Computed values

Calculations on C9H15N3O (No. 2) with r2SCAN+rVV10 yield a modulus of rigidity of 6.2 GPa, a Young's modulus (Y) of 16.0 GPa, a Poisson's ratio ν of 0.29, a density of 1.35 g/cm^3, a bulk modulus B of 11.6 GPa and a universal elastic anisotropy index of 2.2. With GGA-PBEsol, we obtain for Cd3Zn2Te5 (I-4m2) an elastic constant C13 of 37.81 GPa, an elastic constant C33 of 60.33 GPa, an elastic constant C44 of 22.48 GPa, a ν_H of 0.332, a polycrystalline longitudinal sound velocity of 3.406 km/s and a v_t (polycrystal) of 1.708 km/s. Calculations on the Sc4Ru2ZnGa(11-20) surface (No. 166) (11.4 Å thick) with SOGGA yield a density of states N(E) averaged over approximately E_F ± 0.2 eV of 0.761 states/eV per atom. With PET-MAD-S 1.6 (machine-learned potential), we obtain for Y2Ni2CGe2 (No. 12) (pressurized to 4 GPa) an atomic volume of 15.6 Å^3/atom. With HSE, we obtain for an Au interstitial in melt-quenched amorphous Si2N2O (remark: this method missed its lab check in oxides; a learned potential made the glass) a standard deviation of the site distribution of vertical levels for the +1 to 0 transition, referenced to the valence band top of 0.60 eV, a standard deviation of the site distribution of vertical levels for the 0 to +1 transition, referenced to the valence band top of 0.25 eV, a standard deviation of the site distribution of vertical levels for the 0 to -1 transition, referenced to the valence band top of 0.39 eV and a standard deviation of the site distribution of vertical levels for the -1 to 0 transition, referenced to the valence band top of 0.51 eV. Calculations on C34H20N2O8 (No. 2) with r²SCAN yield a r2SCAN band gap without spin-orbit coupling of 0.96 eV. With r2SCAN+rVV10, we obtain for Li2Al (No. 65) a density of states N(E) averaged over approximately E_F ± 0.2 eV of 0.258 states/eV per atom. With r²SCAN, we obtain for Pd-site Au in VPd12 (No. 204) (1 of 24 replaced) an a of 7.354 Å, a mean dopant-site bond length (CN = 11) of 2.770 Å and a relative variation of the volume per atom of 0.678 %. Calculations on SrCa2SnN (No. 123) with r2SCAN+rVV10 yield an absorptive part of the interband relative permittivity at 0.5 eV of 13, an absorptive part of the interband relative permittivity at 0.75 eV of 16, an absorptive part of the interband relative permittivity at 1 eV of 11, an absorptive part of the interband relative permittivity at 1.25 eV of 5.4, an absorptive part of the interband relative permittivity at 1.5 eV of 3.5 and an absorptive part of the interband relative permittivity at 2 eV of 1.3. Calculations on n-type conduction in MgIn2SnO6 (No. 146) with HSE06+SOC yield a Seebeck coefficient S at T = 300 K and doping concentration 1e+18 cm⁻³ of -320 uV/K, a Seebeck coefficient S at T = 300 K and doping concentration 1e+19 cm⁻³ of -141 uV/K and a Seebeck coefficient S at T = 300 K and doping concentration 1e+20 cm⁻³ of -37 uV/K. Calculations on the NdTe (100) [Fm-3m]/Mg3Nb6O11 (01-12) [P-3m1] interface with r2SCAN+rVV10 yield a shortest nearest-neighbor distance across the interface of 2.24 Å and an interface dipole Δ of 0.27 eV. Calculations on LaTiVO6 (No. 143) with r²SCAN yield an electron DOS mass m_de of 30 m_e, an effective DOS N_c (T = 300 K) of 4.2e+21 per cm³, an energy separation to the next conduction band of 0.03 eV, an effective hole mass of 2.4 m_e, a m_h* (DOS) of 3.1 m_e and an effective density of states for holes at T = 300 K of 1.3e+20 per cm³. Calculations on n-type conduction in beta-NaBH4 (No. 137) with r2SCAN+SOC yield a Seebeck coefficient S at T = 900 K and doping concentration 1e+18 cm⁻³ of -700 uV/K, a Seebeck coefficient S at T = 900 K and doping concentration 1e+19 cm⁻³ of -502 uV/K, a Seebeck coefficient S at T = 900 K and doping concentration 1e+20 cm⁻³ of -311 uV/K and a Seebeck coefficient S at T = 900 K and doping concentration 1e+21 cm⁻³ of -151 uV/K. With HSE, we obtain for C8H12CuN4O6V2 (No. 14) a maximum absolute site-projected moment within Cu spheres of 0.73 μ_B. Calculations on ordered NiGe0.125Si0.875 (No. 2) with r²SCAN yield a C24 of 0.1 GPa, a C25 of 0.1 GPa, a C26 of 2.3 GPa, a C34 of 0.0 GPa, a C35 of -0.1 GPa and a C36 of 12.9 GPa. With r²SCAN, we obtain for GdTcRhSi2 (No. 119) a maximum ρλ over the transport axes of 16.8 ×10⁻¹⁶ Ω m² and a spin polarization P of the electric current of 40 %. Calculations on Ti3Ga7 (No. 12) with r²SCAN yield a mean atoms-in-molecules (AIM) charge on Ti of 1.13 e and a mean atoms-in-molecules (AIM) charge on Ga of -0.49 e. With HSE, we obtain for NaSr3GaAs2Te2 (No. 14) a calculated E_g (direct) of 1.82 eV and a calculated E_gap with SO coupling of 1.67 eV. With r²SCAN, we obtain for K3Mg2Mn4Zn6P9 (No. 12) a maximum local moment m_max of 3.94 μ_B, a net magnetization of 0.00 T and an energy advantage of parallel spin alignment over the best alternative arrangement of -181 meV per magnetic atom. With r2SCAN+U, we obtain for Ba8Fe8O21 (P1) a C11 of 188 GPa, a C12 of 64.3 GPa, a C13 of 50.5 GPa, a C22 of 193 GPa, a C23 of 57.1 GPa and a C33 of 196 GPa. With r²SCAN, we obtain for a neutral As vacancy in GaAl3N3As (P3m1) (32-atom cell) an average displacement of first-nearest-neighbor atoms away from the defect site of -0.256 Å and a largest atomic shift in the host crystal of 0.343 Å. Calculations on Ba2ZrSeS3 (No. 71) with r2SCAN+rVV10 yield a C11 of 123 GPa, a C12 of 21.0 GPa, a C13 of 37.3 GPa, a C22 of 121 GPa, a C23 of 27.7 GPa and a C33 of 118 GPa. With r²SCAN, we obtain for Y4P2S (R-3m) a density of 4.34 g/cm^3, an energy relative to competing phases of 48 meV per atom, an E_coh of 5.48 eV atom⁻¹ and a total DOS at the Fermi energy of 0.42 per eV per atom. With r²SCAN, we obtain for BaPt4Ge4 (I4/m) a barium electric field gradient (V_zz) of 10.6 ×10²¹ V/m², an electric field gradient asymmetry η at the barium nucleus of 0.00, a Ba NQCC (absolute value) of 60.4 MHz, a highest pure quadrupole resonance frequency of barium of 30.2 MHz, a germanium electric field gradient (V_zz) of 9.12 ×10²¹ V/m² and an electric field gradient asymmetry η at the germanium nucleus of 0.19. With r2SCAN+rVV10, we obtain for C5H7Cl3N2O (P21/c) a number of electrons in occupied 2p states per N atom of 3.6, an occupied N 2p band center relative to the valence band maximum of -6.26 eV, a number of electrons in occupied 3p states per Cl atom of 5.2 and an occupied Cl 3p band center relative to the valence band maximum of -2.65 eV. Calculations on RbAgNpS3 (No. 63) with r2SCAN+rVV10 yield an atomic volume of 25.5 Å^3/atom. With r2SCAN+rVV10 with HSE06 band edges, we obtain for an Au interstitial in ZB InP a (0/+1) donor level above the valence band of 1.41 eV and a (0/+1) donor level below the conduction band of 0.01 eV. Calculations on AgCd2AlTe4 (No. 121) with HSE06+SOC yield a thermoelectric power of the undoped crystal at 900 K with density-of-states scattering of -896 uV/K. With PET-MAD-S 1.6 (machine-learned potential), we obtain for K2Sn4SeS7 (P1) an atomic volume of 30.2 Å^3/atom. Calculations on SrSbO2Cl (No. 63) with r²SCAN yield a maximum phonon frequency of 636 cm⁻¹, a highest LO phonon frequency at Γ of 636 cm⁻¹, an average phonon frequency of 252 cm⁻¹, a Debye temperature Θ_D based on the mean phonon frequency ⟨ω⟩ of 483 K, a largest phonon DOS gap of 0 cm⁻¹ and a zero-point energy (ZPE) of 46.9 meV per atom. With LDA, we obtain for a neutral As vacancy in NaScAs2O7 (No. 5) (33-atom supercell) a calculated E_gap (HOMO-LUMO) of 0.300 eV. With HSE, we obtain for Dy3CuSiS7 (No. 173) (remark: 4f levels left out) a calculated band gap of 2.72 eV.